Computed values

crystal & symmetry & case & theory & remark & result \\
\hline
TiNb & Cmmm, #65 & - & r2SCAN & - & mean density of states in a window of roughly ±0.2 eV centred on EF 1.938 states/eV per atom; average electron speed at the Fermi level 3.902 10⁵ m/s \\
dilithium peroxide & P-6m2, #187 & hole carriers & HSE06+SOC & - & Seebeck coefficient at 900 K and a carrier concentration of 1e+18 cm⁻³ 830 μV/K; Seebeck coefficient at 900 K and a carrier concentration of 1e+19 cm⁻³ 632 μV/K; Seebeck coefficient at 900 K and a carrier concentration of 1e+20 cm⁻³ 434 μV/K; Seebeck coefficient at 900 K and a carrier concentration of 1e+21 cm⁻³ 243 μV/K \\
Ni3P2 & C2/m, #12 & - & r2SCAN & - & shear modulus 69.7 GPa; elastic modulus 185 GPa; ν 0.33; mass per unit volume 6.76 g/cm^3; modulus of hydrostatic compression 171 GPa; universal elastic anisotropy index 0.60 \\
cubic ZnS(110) grown on tetragonal TmOI(001), lattice match 2 & - & - & r2SCAN+rVV10 & - & W_sep 0.187 J/m2; shortest interatomic distance across the interface 3.78 angstrom; interface dipole barrier 0.0805 eV \\
Y2Pt2Cu & Immm, #71 & - & r2SCAN & - & formation energy per atom -1.0 eV atom⁻¹ \\
PtPd3Bi8 & R-3 & (0001) surface, 11.7 Å film & r2SCAN & - & mean density of states in a window of roughly ±0.2 eV centred on EF 0.431 states/eV per atom \\
YZn3N3 & P6_3/mmc, #194 & - & GW (G0W0 from r2SCAN) & - & VBM quasiparticle weight Z 0.76; Z factor at the conduction band edge 0.80 \\
Au3Ge & I4/mmm, #139 & - & r2SCAN & - & bulk elastic modulus 127 GPa \\
a-Si24.6Sc8.5La5.4O45N16.6 & - & - & a learned potential & - & ρ_mass 3.491 g/cm^3; atom density 75.930 atoms/nm³; mean coordination number (CN) of cations 4.803 \\
Sc5MgZn6 & Immm, #71 & - & r2SCAN & - & net magnetization 0.0 μB per atom \\
Cu3Au-type Pt3Cd & - & +0.8% biaxial strain in the (001) plane & r2SCAN & - & frequency of the lowest Γ-point optical mode (negative values denote imaginary frequencies) 106.0 cm⁻¹ \\
BaCdO2 & Fdd2, #43 & - & r2SCAN & - & net magnetization 0.0 μB per atom \\
K2NiF4-type C2S & - & Se-on-O substitution (next to 2 Si), 1 in 20 & PBEsol & - & substitution energy E_sub 7.5 eV \\
SiO2(001) [P4_12_12] grown on cubic TiN(100) & - & - & r2SCAN+rVV10 & this method missed its lab check & out-of-plane ε∞ of the film 2.25 \\
YIr2AlB & Cmcm & - & r2SCAN & - & N_4d(EF) of Y in states/(eV·Y atom) 0.49; N_5d(EF) of Ir in states/(eV·Ir atom) 0.38; N_3p(EF) of Al in states/(eV·Al atom) 0.30; N_2p(EF) of B in states/(eV·B atom) 0.22 \\
chalcopyrite In0.5Ga0.5P & - & Mg-on-In substitution, in the growth that favours it most & r2SCAN with HSE06 band edges & - & formation energy (charge 0, Fermi level at VBM) 1.20 eV; formation energy (charge -1, Fermi level at VBM) 1.24 eV \\
W3Si2O13 & P1, #1 & - & r2SCAN+U & - & mass per unit volume 5.22 g/cm^3 \\
ZrCoZn5 & P4/mmm & - & r2SCAN & - & elastic stiffness constant C11 174 GPa; elastic stiffness constant C12 36.1 GPa; elastic stiffness constant C13 90.0 GPa; elastic stiffness constant C33 145 GPa; elastic stiffness constant C44 77.2 GPa; elastic stiffness constant C66 38.9 GPa \\
Cs2(SH)Cl & P4/nmm & - & r2SCAN+rVV10 & - & ⟨V_Bader⟩(Cs) 35.5 Å3; ⟨V_Bader⟩(H) 5.8 Å3; ⟨V_Bader⟩(S) 33.8 Å3; ⟨V_Bader⟩(Cl) 34.5 Å3 \\
ZnSn2Sb2 & P3m1, #156 & - & r2SCAN+rVV10 & - & mass per unit volume 6.23 g/cm^3; decomposition energy (negative if stable) 130 meV/atom; cohesive energy 2.78 eV atom⁻¹; DOS at EF 0.21 per eV per atom \\
La2InBi5 & Cmmm & (010) surface, ending in La over 2 Bi and, on the other side, ending in InBi3 over La & r2SCAN+rVV10 & - & average surface energy 0.66 J/m2; half the trace of the mean surface stress tensor (tensile positive) 1.3 N/m \\
Ba2LaAg5Se6 & C2/m, #12 & - & strained cells' levels (r2SCAN, without spin-orbit coupling) & - & hole deformation potential 1.7 eV \\
uranyl metaborate & - & Zn-on-B substitution in a sheet, 1 in 6 & r2SCAN & doubtful & conduction band minimum below the vacuum level 7.7 eV \\
C16H20S2Si2 & P2_1/c, #14 & - & r2SCAN+rVV10 & - & CBM effective mass 3.50 m0 \\
Ba4P2O & Cmce, #64 & P 2p3/2 level & HSE06 & - & EB referred to the valence-band maximum (VBM) 126.45 eV \\
MnPd3Ga & C2/c, #15 & - & r2SCAN & metallic, and in good metals electrons carry most of the heat & B/G ratio 3.70; longitudinal acoustic velocity 4.58 km s⁻¹; transverse sound velocity 2.04 km s⁻¹; vm 2.30 km s⁻¹; ΘD 280 K; minimum lattice thermal conductivity 0.80 W/(m K) \\
Ba2Bi2O5 & P2_1/c, #14 & Ba vacancy (Vac_Ba) diffusion, ion charge: 2, path: the easiest & r2SCAN on a learned potential's paths & - & diffusion barrier 1.10 eV \\
SrCuScTeS2 & Cmcm, #63 & - & r2SCAN & - & band gap pressure coefficient 18.0 meV/GPa; calculated hydrostatic deformation potential of the gap (dE_g/dlnV) -0.81 eV; calculated slope of the minimum direct gap vs. ln(V/V0) -0.91 eV; modulus of hydrostatic compression 44.7 GPa \\
TiPdPt4 & Cmmm & - & r2SCAN & - & bulk elastic modulus 244 GPa \\
InSe3 & P1 & - & HSE06 & - & calculated VBM–CBM gap 1.4 eV \\
Y2GaSi2 & P4/mbm, #127 & - & r2SCAN & - & interband part of Im ε(ω) at a photon energy of 3 eV 19; interband part of Im ε(ω) at a photon energy of 5 eV 8.2 \\
hexagonal BN(0001) grown on rock-salt KI(100) & - & - & r2SCAN+rVV10 & - & W_sep 0.234 J/m2; shortest interatomic distance across the interface 3.56 angstrom; interface dipole barrier -0.226 eV \\